We ran r2SCAN+rVV10 on cubic RuAl (110) on rhombohedral B6P (10-11) and found that its shortest interatomic distance across the interface is 2.30 Å and its interface dipole Δ is -1.57 eV. When Fddd TiGe2(111) on Pbam PbZrO3(100) is calculated with r2SCAN+rVV10, the shortest interatomic distance across the interface is 1.83 Å and the interface dipole Δ is 0.40 eV. We ran r2SCAN+rVV10 on hexagonal Hf (0001) on hexagonal LaSeF (10-10), fit 2 and found that its shortest interatomic distance across the interface is 2.16 Å and its interface dipole Δ is 1.59 eV. When rhombohedral Ti2O3 (0001) on rhombohedral Sb2Te3 (0001) is calculated with r2SCAN+rVV10, the shortest interatomic distance across the interface is 2.69 Å. We ran r2SCAN+rVV10 on tetragonal InGaSb2 (001) [zincblende (100)] on tetragonal ZnSnSb2 (100), fit 3 and found that its shortest interatomic distance across the interface is 2.64 Å. When Fm-3m Au(111) on Fm-3m LiH(100) is calculated with r2SCAN+rVV10, the shortest interatomic distance across the interface is 1.75 Å and the interface dipole Δ is 1.62 eV. When I4/mcm Ir3Si(001) on P4/nmm SrTiN2(001) is calculated with r2SCAN+rVV10, the shortest interatomic distance across the interface is 2.10 Å and the interface dipole Δ is 3.59 eV. When cubic ZrN (100) on orthorhombic BaTiO3 (100) is calculated with r2SCAN+rVV10, the shortest interatomic distance across the interface is 2.08 Å and the interface dipole Δ is -2.09 eV.